Calculated properties

Within r²SCAN+U, monoclinic Li3Fe2O5 (Cm) is found to have a cell volume V of 172.2 Å³, a number of formula units Z of 2 and a volume per atom of 8.610 Å³. Within PBEsol, monoclinic Hg5S3Se2 (Cm) is found to have a cell volume V of 537.3 Å³ and a number of formula units Z of 2. Within MACE-MPA-0 (machine-learned potential), trigonal Al2AsBi (P3m1) is found to have a cell volume V of 111.7 Å³, a number of atoms in the cell of 4 and a volume per atom of 27.92 Å³. Within HSE06, tetragonal Ga2PSb (I-42d) is found to have a cell volume V (16 atoms) of 387.9 Å³ and a volume per atom of 24.24 Å³. hexagonal YSc3B2 (P6/mmm) was studied in PBEsol, where its cell volume V (6 atoms) equals 110.2 Å³. MoRe3S4Te4 (R3m) was studied in SevenNet-l3i5 (machine-learned potential), where its cell volume V (hexagonal axes) equals 806.0 Å³, its number of atoms in the cell equals 36 and its volume per atom equals 22.39 Å³. Within PBEsol, tetragonal HfNbO4 (P-4m2) is found to have a cell volume V of 63.22 Å³, a number of formula units Z of 1 and a volume per atom of 10.54 Å³. orthorhombic WTi2IrO8 (Cmm2) was studied in r2SCAN, where its cell volume V equals 259.8 Å³ and its number of formula units Z equals 2. Within r2SCAN, CsRbMgCdSb2 (Pmm2) is found to have a cell volume V of 214.5 Å³ and a number of formula units Z of 1. monoclinic Pb5O4I2 (C2/m) was studied in r²SCAN+rVV10, where its cell volume V equals 545.4 Å³, its number of atoms in the cell equals 22 and its volume per atom equals 24.79 Å³. Within r²SCAN+rVV10, monoclinic DySnO3Cl (C2/m) is found to have a cell volume V of 382.6 Å³ and a number of atoms in the cell of 24. Within MACE-MPA-0 (a learned potential that was trained on PBE), at its own relaxed structure and not DFT's, C16 Zr2Ni is found to have a cell volume V of 224.4 Å³, a number of atoms in the cell of 12 and a volume per atom of 18.70 Å³.